Computed values

We ran PET-MAD-S 1.6 (machine-learned potential) on monoclinic Pb3Sn2S3TeSe (Cm) and found that its unit-cell volume is 1131 Å³, its number of formula units Z is 4 and its volume per atom is 28.28 Å³. We ran DFT (PBE) on tetragonal Rh4Sn (I4/m) and found that its unit-cell volume (Z = 2) is 151.9 Å³. When CoPd2Ni3 (C2) is calculated with MACE-MPA-0 (machine-learned potential), the unit-cell volume (Z = 2) is 151.5 Å³. When fluorite-type LuH2 (Fm-3m) is calculated with AM05, the unit-cell volume is 122.6 Å³ and the number of atoms in the cell is 12.